First-principles data

1. Sr2ZnSi2O7 (P-421m), N on O's site, site 2c at 0 0.5 0.84: r²SCAN with HSE06 band edges (remark: further charges may be stable) zero-phonon line for electron capture in charge state 0 3.66 eV
2. tetragonal barium metatitanate, vacant O site, site 1b at 0.5 0.5 0.04: DD-RSH-CAM (remark: further charges may be stable; By its imaginary polar vibration the perfect crystal would distort at 0 K, and these numbers are for the undistorted form) zero-phonon line (ZPL) for hole capture at q = +1 3.15 eV, relaxation energy for hole capture in charge state +1 1.04 eV, mean energy of the phonons coupled to hole capture by a centre of charge +1 89 meV, Huang–Rhys factor (lower bound) for hole capture in the +1 charge state 11.7, classical barrier ΔEb for non-radiative hole capture in the +1 charge state 1.08 eV, luminescence peak if a centre of charge +1 captures a hole radiatively 2.11 eV
3. Ca2O8Zr3 (C2/m), Zr antisite on the Ca site: r²SCAN with HSE06 band edges (remark: further charges may be stable) zero-phonon line (ZPL) for hole capture at q = +1 4.55 eV, relaxation energy for hole capture in charge state +1 0.86 eV, mean energy of the phonons coupled to hole capture by a centre of charge +1 67 meV, Huang–Rhys factor (lower bound) for hole capture in the +1 charge state 12.8, classical barrier ΔEb for non-radiative hole capture in the +1 charge state 3.94 eV, luminescence peak if a centre of charge +1 captures a hole radiatively 3.69 eV
4. Lu3O6Sc (R-3), vacant O site, site 18f at 0.03 0.21 0.4: r²SCAN with HSE06 band edges zero-phonon line for electron capture in charge state +2 3.03 eV, reorganization energy for electron capture by the q = +2 defect 0.98 eV, ⟨ħω⟩ (e⁻ capture, initial q = +2) 48 meV, lower bound on the electron–phonon coupling strength (Huang–Rhys S) for electron capture at defect charge +2 20.6, classical CC-diagram barrier to nonradiative electron trapping by a defect of charge +2 1.07 eV, vertical emission energy for radiative electron capture by the +2 state 2.05 eV
5. N6Sr5Ti2 (C2/c), La atom occupying a Sr lattice site, site 8f at 0.16 0.38 0.72: r²SCAN with HSE06 band edges (remark: further charges may be stable) zero-phonon line (ZPL) for hole capture at q = 0 2.23 eV, relaxation energy for hole capture in charge state 0 0.45 eV, mean energy of the phonons coupled to hole capture by a centre of charge 0 61 meV, Huang–Rhys factor (lower bound) for hole capture in the 0 charge state 7.5, classical barrier ΔEb for non-radiative hole capture in the 0 charge state 1.74 eV, luminescence peak if a centre of charge 0 captures a hole radiatively 1.78 eV
6. wurtzite indium monophosphide (P63mc), vacant In site: r²SCAN+rVV10 with HSE06 band edges zero-phonon line (ZPL) for hole capture at q = -3 0.78 eV
7. Sr3Ga2P4 (C2/c), C on P's site, site 8f at 0.16 0.08 0.58: r²SCAN with HSE06 band edges zero-phonon line for electron capture in charge state 0 1.49 eV, reorganization energy for electron capture by the q = 0 defect 0.37 eV, ⟨ħω⟩ (e⁻ capture, initial q = 0) 28 meV, lower bound on the electron–phonon coupling strength (Huang–Rhys S) for electron capture at defect charge 0 13.6, classical CC-diagram barrier to nonradiative electron trapping by a defect of charge 0 0.83 eV, vertical emission energy for radiative electron capture by the 0 state 1.12 eV
8. tetragonal dimagnesium titanate, vacant Ti site: r²SCAN with HSE06 band edges (remark: further charges may be stable) zero-phonon line for electron capture in charge state -2 2.63 eV, reorganization energy for electron capture by the q = -2 defect 0.75 eV, ⟨ħω⟩ (e⁻ capture, initial q = -2) 64 meV, lower bound on the electron–phonon coupling strength (Huang–Rhys S) for electron capture at defect charge -2 11.7, vertical emission energy for radiative electron capture by the -2 state 1.88 eV
9. Janus SSeSn, interstitial Se: r²SCAN+rVV10 with HSE06 band edges (remark: further charges may be stable) zero-phonon line for electron capture in charge state +3 1.06 eV, reorganization energy for electron capture by the q = +3 defect 0.22 eV, ⟨ħω⟩ (e⁻ capture, initial q = +3) 19 meV, lower bound on the electron–phonon coupling strength (Huang–Rhys S) for electron capture at defect charge +3 11.3, classical CC-diagram barrier to nonradiative electron trapping by a defect of charge +3 0.80 eV, vertical emission energy for radiative electron capture by the +3 state 0.84 eV
10. titanite (calcium titanosilicate) (C2/c), H interstitial defect: r²SCAN with HSE06 band edges (remark: further charges may be stable) zero-phonon line (ZPL) for hole capture at q = 0 3.89 eV, relaxation energy for hole capture in charge state 0 0.96 eV, mean energy of the phonons coupled to hole capture by a centre of charge 0 94 meV, Huang–Rhys factor (lower bound) for hole capture in the 0 charge state 10.3, classical barrier ΔEb for non-radiative hole capture in the 0 charge state 2.23 eV, luminescence peak if a centre of charge 0 captures a hole radiatively 2.93 eV
11. SrCa5S6 (C2/m), Co on Ca's site, site 4h at 0 0.17 0.5: r²SCAN with HSE06 band edges zero-phonon line (ZPL) for hole capture at q = -1 2.14 eV, relaxation energy for hole capture in charge state -1 0.69 eV, mean energy of the phonons coupled to hole capture by a centre of charge -1 24 meV, Huang–Rhys factor (lower bound) for hole capture in the -1 charge state 28.7, classical barrier ΔEb for non-radiative hole capture in the -1 charge state 0.75 eV, luminescence peak if a centre of charge -1 captures a hole radiatively 1.44 eV
12. Ba2CaO6Pd3 (Fmmm), Co atom occupying a Pd lattice site, site 8g at 0.33 0 0: r²SCAN with HSE06 band edges (remark: further charges may be stable) zero-phonon line for electron capture in charge state +1 1.66 eV, reorganization energy for electron capture by the q = +1 defect 0.90 eV, ⟨ħω⟩ (e⁻ capture, initial q = +1) 40 meV, lower bound on the electron–phonon coupling strength (Huang–Rhys S) for electron capture at defect charge +1 22.5, vertical emission energy for radiative electron capture by the +1 state 0.76 eV
13. orthorhombic perovskite calcium zirconium trioxide, vacant O site, site 4c at 0.46 0.25 0.61: HSE06 (remark: further charges may be stable) zero-phonon line (ZPL) for hole capture at q = +1 3.72 eV, relaxation energy for hole capture in charge state +1 1.04 eV, mean energy of the phonons coupled to hole capture by a centre of charge +1 56 meV, Huang–Rhys factor (lower bound) for hole capture in the +1 charge state 18.4, classical barrier ΔEb for non-radiative hole capture in the +1 charge state 1.73 eV, luminescence peak if a centre of charge +1 captures a hole radiatively 2.68 eV
14. Na2SiO2(OH)2·4H2O (P-1), Al atom occupying a Si lattice site: r²SCAN+rVV10 with HSE06 band edges zero-phonon line for electron capture in charge state 0 4.00 eV, reorganization energy for electron capture by the q = 0 defect 1.46 eV, ⟨ħω⟩ (e⁻ capture, initial q = 0) 164 meV, classical CC-diagram barrier to nonradiative electron trapping by a defect of charge 0 1.10 eV, vertical emission energy for radiative electron capture by the 0 state 2.54 eV, FWHM at 300 K of the luminescence from electron capture by a centre of charge 0 1.16 eV
15. LiCaYBr6 (P-31c), Ca on Y's site: r²SCAN+rVV10 with HSE06 band edges (remark: further charges may be stable) zero-phonon line for electron capture in charge state 0 3.86 eV, reorganization energy for electron capture by the q = 0 defect 1.36 eV, ⟨ħω⟩ (e⁻ capture, initial q = 0) 20 meV, lower bound on the electron–phonon coupling strength (Huang–Rhys S) for electron capture at defect charge 0 67.0, classical CC-diagram barrier to nonradiative electron trapping by a defect of charge 0 1.15 eV, vertical emission energy for radiative electron capture by the 0 state 2.51 eV
16. RbZr2(PO4)3 (R-3c), Er on Zr's site: r²SCAN with HSE06 band edges (remark: further charges may be stable) zero-phonon line for electron capture in charge state 0 4.83 eV, reorganization energy for electron capture by the q = 0 defect 1.52 eV, ⟨ħω⟩ (e⁻ capture, initial q = 0) 82 meV, classical CC-diagram barrier to nonradiative electron trapping by a defect of charge 0 1.82 eV, vertical emission energy for radiative electron capture by the 0 state 3.32 eV, FWHM at 300 K of the luminescence from electron capture by a centre of charge 0 0.87 eV
17. strontium dinitrate (Sr(NO3)2) (Pa-3), F atom occupying an O lattice site: r²SCAN with HSE06 band edges zero-phonon line for electron capture in charge state 0 2.27 eV, reorganization energy for electron capture by the q = 0 defect 1.23 eV, ⟨ħω⟩ (e⁻ capture, initial q = 0) 101 meV, classical CC-diagram barrier to nonradiative electron trapping by a defect of charge 0 0.22 eV, vertical emission energy for radiative electron capture by the 0 state 1.04 eV, FWHM at 300 K of the luminescence from electron capture by a centre of charge 0 0.85 eV
18. F8Sc2Sr (C2/m), S atom occupying a F lattice site, site 4g at 0 0.26 0: r²SCAN with HSE06 band edges (remark: further charges may be stable) zero-phonon line (ZPL) for hole capture at q = -1 4.40 eV, relaxation energy for hole capture in charge state -1 1.42 eV, mean energy of the phonons coupled to hole capture by a centre of charge -1 48 meV, Huang–Rhys factor (lower bound) for hole capture in the -1 charge state 29.9, classical barrier ΔEb for non-radiative hole capture in the -1 charge state 1.56 eV, luminescence peak if a centre of charge -1 captures a hole radiatively 2.98 eV
19. BiGa2S4 (P4/nnc), F atom occupying a S lattice site: r²SCAN with HSE06 band edges (remark: further charges may be stable) zero-phonon line (ZPL) for hole capture at q = -1 1.89 eV, relaxation energy for hole capture in charge state -1 1.06 eV, mean energy of the phonons coupled to hole capture by a centre of charge -1 17 meV, Huang–Rhys factor (lower bound) for hole capture in the -1 charge state 64.4, classical barrier ΔEb for non-radiative hole capture in the -1 charge state 0.16 eV, luminescence peak if a centre of charge -1 captures a hole radiatively 0.83 eV
20. defect chalcopyrite Al2HgSe4, Mg atom occupying an Al lattice site, site 2c at 0 0.5 0.25: r²SCAN with HSE06 band edges zero-phonon line for electron capture in charge state 0 1.75 eV, reorganization energy for electron capture by the q = 0 defect 0.64 eV, ⟨ħω⟩ (e⁻ capture, initial q = 0) 23 meV, lower bound on the electron–phonon coupling strength (Huang–Rhys S) for electron capture at defect charge 0 27.6, classical CC-diagram barrier to nonradiative electron trapping by a defect of charge 0 0.49 eV, vertical emission energy for radiative electron capture by the 0 state 1.11 eV
21. olivine-type Mg2Se4Si, Al atom occupying a Si lattice site: r²SCAN with HSE06 band edges (remark: further charges may be stable) zero-phonon line for electron capture in charge state 0 2.58 eV, reorganization energy for electron capture by the q = 0 defect 0.57 eV, ⟨ħω⟩ (e⁻ capture, initial q = 0) 29 meV, lower bound on the electron–phonon coupling strength (Huang–Rhys S) for electron capture at defect charge 0 19.5, classical CC-diagram barrier to nonradiative electron trapping by a defect of charge 0 1.78 eV, vertical emission energy for radiative electron capture by the 0 state 2.01 eV
22. sinoite (disilicon dinitride oxide), Sc atom occupying a Si lattice site: HSE06 (remark: further charges may be stable) zero-phonon line for electron capture in charge state 0 5.77 eV, reorganization energy for electron capture by the q = 0 defect 1.19 eV, ⟨ħω⟩ (e⁻ capture, initial q = 0) 86 meV, lower bound on the electron–phonon coupling strength (Huang–Rhys S) for electron capture at defect charge 0 13.9, classical CC-diagram barrier to nonradiative electron trapping by a defect of charge 0 4.43 eV, vertical emission energy for radiative electron capture by the 0 state 4.59 eV
23. Ag2In2S5Zn (Cm), Yb atom occupying an Ag lattice site, site 2a at 0 0 0: r²SCAN with HSE06 band edges (remark: further charges may be stable) zero-phonon line for electron capture in charge state +2 0.93 eV, reorganization energy for electron capture by the q = +2 defect 0.11 eV, vertical emission energy for radiative electron capture by the +2 state 0.82 eV, FWHM at 300 K of the luminescence from electron capture by a centre of charge +2 0.18 eV
24. Ba3O7Zr2 (I4/mmm), K atom occupying a Ba lattice site, site 4e at 0 0 0.19: r²SCAN with HSE06 band edges zero-phonon line for electron capture in charge state 0 3.88 eV, reorganization energy for electron capture by the q = 0 defect 1.11 eV, ⟨ħω⟩ (e⁻ capture, initial q = 0) 46 meV, lower bound on the electron–phonon coupling strength (Huang–Rhys S) for electron capture at defect charge 0 24.2, classical CC-diagram barrier to nonradiative electron trapping by a defect of charge 0 1.74 eV, vertical emission energy for radiative electron capture by the 0 state 2.78 eV